Computed values

Cu2CdSiS2Se2 (#42), pressure: 0.5 GPa by hybrid DFT (HSE06) (remark: without LO-TO splitting) → highest-frequency Γ mode without LO–TO splitting 483 cm⁻¹